With r2SCAN with HSE06 band edges, we obtain for an antimony-on-sulfur antisite in stephanite (Ag5SbS4) (on the 4a site, fractional coordinates 0, 0.48, 0.97) a (0/+1) donor level above the valence band of 0.19 eV, a (0/+1) donor level below the conduction band of 1.37 eV, a (−1/0) acceptor level above the valence band of 0.40 eV and a (−1/0) acceptor level below the conduction band of 1.16 eV.
Calculations on a tellurium-on-zinc antisite in MgZn2Te3 (Cc) (on the 4a site, fractional coordinates 0.0, 0.25, 0.5) with r2SCAN+rVV10 with HSE06 band edges yield a (−2/−1) double acceptor level above the valence band of 1.79 eV and a (−2/−1) double acceptor level below the conduction band of 0.80 eV.
With r2SCAN+rVV10 with HSE06 band edges, we obtain for an interstitial hydrogen atom in CuC2N3 (Cmcm) a (0/+1) donor level above the valence band of 0.98 eV, a (0/+1) donor level below the conduction band of 2.42 eV, a (−1/0) acceptor level above the valence band of 1.86 eV and a (−1/0) acceptor level below the conduction band of 1.54 eV.
Calculations on a zinc-on-tellurium antisite in Zn2MoO4(TeO3) (P21) with HSE06 yield a (+1/+3) transition level above the valence band of 1.27 eV and a (+1/+3) transition level below the conduction band of 3.53 eV.
With r2SCAN with HSE06 band edges, we obtain for gadolinium incorporated on the lithium sublattice in Li8Nb2O9 (P-1) (2i site at (0.29, 0.63, 0.05)) (remark: further charges may be stable; 4f levels left out) a (+1/+2) double donor level above the valence band of 3.99 eV and a (0/+1) donor level above the valence band of 4.26 eV.
Calculations on niobium incorporated on the titanium sublattice in alpha-Y2TiO5 with r2SCAN with HSE06 band edges yield a (0/+1) donor level above the valence band of 4.17 eV and a (−1/0) acceptor level above the valence band of 4.87 eV.
With HSE06, we obtain for holes trapped by the film itself in amorphous Si2N2O (mean over sites) (remark: this method failed its lab check in oxides; a learned potential made the glass) a (0/+1) donor level above the valence band of 0.44 eV and a (0/+1) donor level below the conduction band of 4.25 eV.
With r2SCAN+rVV10 with HSE06 band edges, we obtain for a sulfur monovacancy in delta-GeS2 (I41/acd) (16d: 0, 0.25, 0.01) (remark: further charges may be stable) a (0/+2) transition level above the valence band of 0.77 eV, a (0/+2) transition level below the conduction band of 2.59 eV, a (−1/0) acceptor level above the valence band of 2.43 eV, a (−1/0) acceptor level below the conduction band of 0.92 eV, a (−2/−1) double acceptor level above the valence band of 3.04 eV and a (−2/−1) double acceptor level below the conduction band of 0.32 eV.
With DD-RSH-CAM, we obtain for Li on Mg's site in Mg4Nb2O9 (P-3c1) (site 4d at 1/3 2/3 0.02) (remark: further charges may be stable) a (−1/0) acceptor level above the valence band of 1.89 eV and a (−1/0) acceptor level below the conduction band of 4.93 eV.
Calculations on gallium incorporated on the tin sublattice in Ba3Sn2 (P43212) with r2SCAN with HSE06 band edges yield a (0/+1) donor level above the valence band of 0.28 eV, a (0/+1) donor level below the conduction band of 0.47 eV, a (−1/0) acceptor level above the valence band of 0.45 eV and a (−1/0) acceptor level below the conduction band of 0.30 eV.
Calculations on Cl on O's site in ZnSn2O5 (Cmcm) (site 4c at 0 0.78 0.25) with r2SCAN with HSE06 band edges yield a (0/+1) donor level above the valence band of 2.72 eV and a (0/+1) donor level below the conduction band of 0.02 eV.
With r2SCAN with HSE06 band edges, we obtain for aluminum incorporated on the hafnium sublattice in Li2HfF6 (P-31m) (remark: further charges may be stable) a (−1/0) acceptor level above the valence band of 3.63 eV and a (−1/0) acceptor level below the conduction band of 6.27 eV.
Calculations on silicon incorporated on the phosphorus sublattice in Li3P7 (P212121) (on the 4a site, fractional coordinates 0.03, 0.94, 0.57) with r2SCAN with HSE06 band edges (remark: further charges may be stable) yield a (−1/0) acceptor level above the valence band of 0.62 eV and a (−1/0) acceptor level below the conduction band of 1.92 eV.
With r2SCAN with HSE06 band edges, we obtain for a strontium monovacancy in tetragonal SrTiO3 (I4/mcm) (remark: further charges may be stable; By its imaginary polar vibration the perfect crystal would distort at 0 K, and these numbers are for the undistorted form) a (−2/+2) transition level above the valence band of 0.50 eV and a (−2/+2) transition level below the conduction band of 2.88 eV.
With r2SCAN+rVV10 with HSE06 band edges, we obtain for fluorine incorporated on the chlorine sublattice in Hg2PBrCl (C2/m) a (−2/0) transition level above the valence band of 1.98 eV and a (−2/0) transition level below the conduction band of 0.15 eV.
Calculations on Y vacancy in Y3ScO6 (Ia-3) with r2SCAN with HSE06 band edges yield a (−3/−2) triple acceptor level above the valence band of 1.97 eV and a (−3/−2) triple acceptor level below the conduction band of 3.40 eV.
Calculations on the selenium self-interstitial in Y2TeSe2 (Immm) with r2SCAN+rVV10 with HSE06 band edges (remark: further charges may be stable) yield a (0/+3) transition level above the valence band of 0.12 eV, a (0/+3) transition level below the conduction band of 2.01 eV, a (−1/0) acceptor level above the valence band of 1.84 eV, a (−1/0) acceptor level below the conduction band of 0.30 eV, a (−2/−1) double acceptor level above the valence band of 2.05 eV and a (−2/−1) double acceptor level below the conduction band of 0.09 eV.
Calculations on chromium incorporated on the zirconium sublattice in SrZrF6 (Cmme) with DD-RSH-CAM yield a (+1/+2) double donor level above the valence band of 0.14 eV, a (+1/+2) double donor level below the conduction band of 12.44 eV, a (0/+1) donor level above the valence band of 2.34 eV, a (0/+1) donor level below the conduction band of 10.25 eV, a (−1/0) acceptor level above the valence band of 4.45 eV and a (−1/0) acceptor level below the conduction band of 8.14 eV.
Calculations on phosphorus incorporated on the oxygen site in glassy O66.67Ge33.33 (arithmetic mean over sites) with HSE06 (remark: this method failed its lab check; a learned potential made the glass) yield a (0/+1) donor level above the valence band of 3.43 eV, a (0/+1) donor level below the conduction band of 1.80 eV, a (−1/0) acceptor level above the valence band of 3.85 eV, a (−1/0) acceptor level below the conduction band of 1.38 eV, a (−1/+1) transition level above the valence band of 3.64 eV and a (−1/+1) transition level below the conduction band of 1.59 eV.
Calculations on Sb on Si's site in hexagonal diamond Si (P63/mmc) with r2SCAN with HSE06 band edges yield a (0/+1) donor level above the valence band of 0.94 eV and a (0/+1) donor level below the conduction band of 0.03 eV. Experimentally, Si (Fd-3m) has a defect level above the valence band of 1.07 eV (for Sb, donor) and a defect level below the conduction band of 39 meV (for Sb, donor ground state).
With DD-RSH-CAM, we obtain for an oxygen monovacancy in C4H4BrN2NaO3 (C2/c) (Wyck. 8f, x/a = 0.15, y/b = 0.12, z/c = 0.37) a (0/+1) donor level above the valence band of 1.35 eV, a (0/+1) donor level below the conduction band of 5.42 eV, a (−1/0) acceptor level above the valence band of 5.63 eV and a (−1/0) acceptor level below the conduction band of 1.15 eV.
Calculations on an interstitial lithium atom in zinc-blende BeTe with HSE06 yield a (0/+1) donor level above the valence band of 2.62 eV and a (0/+1) donor level below the conduction band of 0.08 eV.
With r²SCAN, we obtain for sulfur incorporated on the oxygen site in glassy O66.67Zr33.33 (arithmetic mean over sites) (remark: the same calculation in HSE06 failed its lab check; a learned potential made the glass) a (+1/+2) double donor level above the valence band of 2.34 eV, a (0/+1) donor level above the valence band of 1.19 eV, a (−1/0) acceptor level above the valence band of 3.78 eV and a (0/+2) transition level above the valence band of 1.76 eV.
Calculations on a vanadium-on-magnesium antisite in triclinic Mg2V2O7 (2i site at (0.07, 0.29, 0.58)) with DD-RSH-CAM (remark: further charges may be stable) yield a (+2/+3) triple donor level above the valence band of 0.90 eV, a (+2/+3) triple donor level below the conduction band of 5.64 eV, a (+1/+2) double donor level above the valence band of 2.32 eV, a (+1/+2) double donor level below the conduction band of 4.23 eV, a (0/+1) donor level above the valence band of 2.97 eV and a (0/+1) donor level below the conduction band of 3.58 eV.